Crystal	Symmetry	System	Theory	Remark	Result	experimental value
Ti2NiAu	P4mm	+2.4% biaxial strain in the (100) plane	r2SCAN	-	density of states within about 0.2 eV of the Fermi level 0.715 states/eV per atom; mean Fermi velocity 3.031 10⁵ m/s; energy relative to the unstrained cell 9.703 meV/atom; mean in-plane stress, positive in tension 4.203 GPa	-
Ho₅Os₂Te₂	Cmce	-	r2SCAN	-	bulk modulus 72 GPa	-
LiPuCl₅	C2/c	-	r²SCAN+rVV10	-	hole mass (at 10° from a) 3.2 m_e; hole mass (along b) 7.7 m_e; hole mass (at 10° from the normal to the ab plane) 18 m_e	-
CuNpSe2	P21/c	-	r²SCAN shifted to the HSE06 gap	-	computed onset above band gap 0.30 eV; onset of direct absorption at 10 per μm 1.86 eV; direct absorption at 589 nm 21 per μm; efficiency of an ideal solar cell 0.5 μm thick by direct absorption 25.2 %	-
HfO₂ (001) (P4₂/nmc)/GaAs (100) (F-43m) stack	-	-	r²SCAN+rVV10 with HSE06 band edges	-	valence offset (film less substrate) -4.62 eV; conduction offset (film less substrate) 0.38 eV	the interface of GaAs with HfO2: valence band offset 2.1 eV (GaAs's edge is the higher); the interface of HfO2 with GaAs: conduction band offset 1.9 eV (in size)
Cs₂LiPO₄	Cmc2₁	-	HSE06	-	computed least direct gap 6.29 eV	-
ZrAs₂	Pnma	-	r2SCAN	-	absorption of a small sphere in water (400 to 700 nm) 7.8 μm²/μm³; absorption of a small sphere in water (700 to 1350 nm) 3.4 μm²/μm³	-
ZnSiO₃	R3c	-	HSE06	-	computed band gap 5.85 eV	-
Pb₆Se₅	C2/m	-	HSE06 with spin–orbit coupling	-	undoped Seebeck coefficient with scattering by density of states (300 K) 13 μV/K; undoped Seebeck coefficient with scattering by density of states (600 K) 18 μV/K; undoped Seebeck coefficient with scattering by density of states (900 K) 20 μV/K	-
SiO₂/HfO₂ (amorphous, oxide dipole layer with Ti/Y = 75/25)	-	-	r2SCAN	a learned potential made the glass	added thickness 2.47 Å; energy per cation from its crystalline oxide 0.044 eV	-
HfZr3N4	C2/m	+1.5% uniaxial strain along [100]	r2SCAN	-	longest distance from N to its first shell of neighbours 2.333 Å; mean transverse strain -0.418 %	-
Li₃RhH₄	Cmcm	-	r2SCAN	-	formation energy -0.47 eV/atom	-